Computed values

Formula	Theory	Remark	Result
a-SiSe (atomic ratio Si:Se = 34:66)	r2SCAN+rVV10	a learned potential made the glass	vibrational specific heat (harmonic, T = 500 K) 0.386 J g⁻¹ K⁻¹; vibrational specific heat (harmonic, T = 600 K) 0.391 J g⁻¹ K⁻¹
amorphous H40N30B20Si10 at 1.727 g/cm³	r2SCAN+rVV10	a learned potential made the glass	vibrational specific heat (harmonic, T = 500 K) 1.56 J g⁻¹ K⁻¹; vibrational specific heat (harmonic, T = 600 K) 1.74 J g⁻¹ K⁻¹
a-Al25.8Si13.9O48.3N12.1	r2SCAN+rVV10	a learned potential made the glass	vibrational specific heat (harmonic, T = 500 K) 0.996 J g⁻¹ K⁻¹; vibrational specific heat (harmonic, T = 600 K) 1.06 J g⁻¹ K⁻¹
amorphous Ge28Si23Se49	r2SCAN+rVV10	a learned potential made the glass	vibrational specific heat (harmonic, T = 500 K) 0.367 J g⁻¹ K⁻¹; vibrational specific heat (harmonic, T = 600 K) 0.371 J g⁻¹ K⁻¹
a-Al13.9Hf13.2Zr8.6O64.3	r2SCAN+rVV10	a learned potential made the glass	vibrational specific heat (harmonic, T = 100 K) 0.144 J g⁻¹ K⁻¹; vibrational specific heat (harmonic, T = 150 K) 0.229 J g⁻¹ K⁻¹; vibrational specific heat (harmonic, T = 200 K) 0.300 J g⁻¹ K⁻¹; vibrational specific heat (harmonic, T = 250 K) 0.354 J g⁻¹ K⁻¹; vibrational specific heat (harmonic, T = 300 K) 0.395 J g⁻¹ K⁻¹; vibrational specific heat (harmonic, T = 400 K) 0.449 J g⁻¹ K⁻¹
a-SiAsSe (atomic ratio Si:As:Se = 32:24:44)	r2SCAN+rVV10	a learned potential made the glass	vibrational specific heat (harmonic, T = 100 K) 0.224 J g⁻¹ K⁻¹; vibrational specific heat (harmonic, T = 150 K) 0.284 J g⁻¹ K⁻¹; vibrational specific heat (harmonic, T = 200 K) 0.322 J g⁻¹ K⁻¹; vibrational specific heat (harmonic, T = 250 K) 0.345 J g⁻¹ K⁻¹; vibrational specific heat (harmonic, T = 300 K) 0.361 J g⁻¹ K⁻¹; vibrational specific heat (harmonic, T = 400 K) 0.378 J g⁻¹ K⁻¹
a-Bi22.9Nb9.1Al4.4O63.6	r2SCAN+rVV10	a learned potential made the glass	vibrational specific heat (harmonic, T = 100 K) 0.147 J g⁻¹ K⁻¹; vibrational specific heat (harmonic, T = 150 K) 0.201 J g⁻¹ K⁻¹; vibrational specific heat (harmonic, T = 200 K) 0.241 J g⁻¹ K⁻¹; vibrational specific heat (harmonic, T = 250 K) 0.270 J g⁻¹ K⁻¹; vibrational specific heat (harmonic, T = 300 K) 0.292 J g⁻¹ K⁻¹; vibrational specific heat (harmonic, T = 400 K) 0.319 J g⁻¹ K⁻¹
TaCuTi metallic glass (atomic ratio Ta:Cu:Ti = 79:15:6)	r²SCAN	a learned potential made the glass; some cells are partly ordered	vibrational specific heat (harmonic, T = 100 K) 0.118 J g⁻¹ K⁻¹; vibrational specific heat (harmonic, T = 150 K) 0.138 J g⁻¹ K⁻¹; vibrational specific heat (harmonic, T = 200 K) 0.147 J g⁻¹ K⁻¹; vibrational specific heat (harmonic, T = 250 K) 0.152 J g⁻¹ K⁻¹; vibrational specific heat (harmonic, T = 300 K) 0.154 J g⁻¹ K⁻¹; vibrational specific heat (harmonic, T = 400 K) 0.157 J g⁻¹ K⁻¹
a-Hf23.5Sc11.7Al3.9O42N18.9	r2SCAN+rVV10	a learned potential made the glass	vibrational specific heat (harmonic, T = 500 K) 0.384 J g⁻¹ K⁻¹; vibrational specific heat (harmonic, T = 600 K) 0.397 J g⁻¹ K⁻¹
a-Hf26.3Al5.1Zr2.7O65.8	r2SCAN+rVV10	a learned potential made the glass	vibrational specific heat (harmonic, T = 500 K) 0.359 J g⁻¹ K⁻¹; vibrational specific heat (harmonic, T = 600 K) 0.372 J g⁻¹ K⁻¹
a-GeSbTeSe (atomic ratio Ge:Sb:Te:Se = 18:34:23:25)	r2SCAN+rVV10	a learned potential made the glass	vibrational specific heat (harmonic, T = 500 K) 0.238 J g⁻¹ K⁻¹; vibrational specific heat (harmonic, T = 600 K) 0.239 J g⁻¹ K⁻¹
NiWSi metallic glass (atomic ratio Ni:W:Si = 68:5:27)	r²SCAN	a learned potential made the glass; some cells are partly ordered	vibrational specific heat (harmonic, T = 500 K) 0.422 J g⁻¹ K⁻¹; vibrational specific heat (harmonic, T = 600 K) 0.428 J g⁻¹ K⁻¹